{"formula": "In2GeS", "sg": "Pna21, #33", "xc": "HSE06", "volume of the conventional unit cell (16 atoms) [Å³]": 445.6, "volume per atom [Å³]": 27.85}
{"formula": "titanium mononitride", "xc": "PBEsol", "volume of the conventional unit cell (8 atoms) [Å³]": 74.32}
{"formula": "Sn2S3Se", "sg": "P3m1, #156", "xc": "rev-vdW-DF2", "volume of the conventional unit cell (6 atoms) [Å³]": 143.7}
{"formula": "Pr3InO", "sg": "Pm-3m, #221", "xc": "r²SCAN+rVV10", "volume of the conventional unit cell (Z = 1) [Å³]": 124.6}
{"formula": "B6P2AsSb3", "sg": "P3m1, #156", "xc": "r²SCAN+rVV10", "volume of the conventional unit cell [Å³]": 180.9, "number of atoms in the cell": 12}
{"formula": "Rb2SBr4", "sg": "I4/mmm, #139", "xc": "HSE06", "volume of the conventional unit cell (Z = 2) [Å³]": 547.5}
{"formula": "AgPb", "sg": "Pm-3m, #221", "xc": "PET-OMat-S (machine-learned potential)", "volume of the conventional unit cell [Å³]": 49.01, "number of formula units Z": 1}
{"formula": "TiVMo", "sg": "Imma, #74", "xc": "PBE", "volume of the conventional unit cell (12 atoms) [Å³]": 192.9}
{"formula": "tellurium chloride pentafluoride", "sg": "P-1, #2", "xc": "r²SCAN+rVV10", "volume of the conventional unit cell (Z = 2) [Å³]": 234.9, "volume per atom [Å³]": 16.78}
{"formula": "HZO", "sg": "P21/c, #14", "xc": "SevenNet-0 (machine-learned potential)", "volume of the conventional unit cell (12 atoms) [Å³]": 156.3}
{"formula": "VMn6Ir6", "sg": "Cmmm", "xc": "r2SCAN", "volume of the conventional unit cell [Å³]": 726.4, "number of atoms in the cell": 52}
{"formula": "ScGaAl2N4", "sg": "P-42m, #111", "xc": "r2SCAN", "volume of the conventional unit cell [Å³]": 93.18, "number of formula units Z": 1}